{"formula": "CuMoO3F2", "sg": "P21/m", "xc": "hybrid DFT (HSE06)", "electronic permittivity": 3.79, "refractive index": 1.95, "birefringence": 0.311, "reflectance below the gap": 0.103, "electronic polarisability [Å³ per formula unit]": 10.2}
{"formula": "CuC6N2H4SCl", "sg": "Ima2, No. 46", "xc": "r2SCAN and r2SCAN+rVV10", "electronic permittivity": 4.53, "ionic permittivity": 1.42, "refractive index": 2.13, "birefringence": 0.776, "reflectance below the gap": 0.130, "electronic polarisability [Å³ per formula unit]": 22.5}
{"formula": "Ca3Al2O6", "sg": "I4/mmm", "xc": "r2SCANh", "electronic permittivity": 3.25, "lowest optical vibration at Γ [cm⁻¹]": 131, "highest vibration at Γ, with the longitudinal shift [cm⁻¹]": 837}
{"formula": "ordered ZnSn0.5Ge0.5N2", "sg": "Pmn21, No. 31", "xc": "r2SCANh", "electronic permittivity": 5.77, "lowest optical vibration at Γ [cm⁻¹]": 109, "highest vibration at Γ, with the longitudinal shift [cm⁻¹]": 776}
{"formula": "LiUO2(AsO4)·4H2O", "sg": "P4/n, No. 85", "xc": "r2SCAN and r2SCAN+rVV10", "electronic permittivity": 2.64, "ionic permittivity": 3.67, "refractive index": 1.63, "birefringence": 0.088, "reflectance below the gap": 0.057, "electronic polarisability [Å³ per formula unit]": 18.7}
{"formula": "YCuSe2", "sg": "C2/m", "xc": "hybrid DFT (HSE06)", "electronic permittivity": 7.31, "refractive index": 2.70, "birefringence": 0.078, "reflectance below the gap": 0.212, "electronic polarisability [Å³ per formula unit]": 15.0}
{"formula": "HfSrO3", "sg": "Cmcm, No. 63", "xc": "hybrid DFT (HSE06)", "electronic permittivity": 3.88, "refractive index": 1.97, "birefringence": 0.016, "reflectance below the gap": 0.107, "electronic polarisability [Å³ per formula unit]": 8.00}
{"formula": "IrCaTeO6", "sg": "P-31c, No. 163", "xc": "hybrid DFT (HSE06)", "electronic permittivity": 4.30, "refractive index": 2.07, "birefringence": 0.468, "reflectance below the gap": 0.122, "electronic polarisability [Å³ per formula unit]": 14.7}
{"formula": "Mn3Mg8O11", "sg": "R-3m, No. 166", "xc": "hybrid DFT (HSE06)", "electronic permittivity": 3.38, "refractive index": 1.84, "birefringence": 0.017, "reflectance below the gap": 0.087, "electronic polarisability [Å³ per formula unit]": 22.7}
{"formula": "SeO2", "sg": "P212121, No. 19", "xc": "r2SCAN and r2SCAN+rVV10", "electronic permittivity": 4.03, "ionic permittivity": 6.30, "refractive index": 2.01, "birefringence": 0.289, "reflectance below the gap": 0.112, "electronic polarisability [Å³ per formula unit]": 5.15, "observed": "SeO2 (P42/mbc): refractive index 1.76 (at 589 nm), size of the birefringence 0.03 (at 589 nm)"}
{"formula": "2H-InCuO2", "sg": "P63/mmc, No. 194", "xc": "hybrid DFT (HSE06)", "electronic permittivity": 4.35, "refractive index": 2.09, "birefringence": 0.173, "reflectance below the gap": 0.124, "electronic polarisability [Å³ per formula unit]": 6.89}
{"formula": "BiNiO5As", "sg": "P-1, No. 2", "xc": "hybrid DFT (HSE06)", "electronic permittivity": 4.12, "refractive index": 2.03, "birefringence": 0.095, "reflectance below the gap": 0.116, "electronic polarisability [Å³ per formula unit]": 12.7}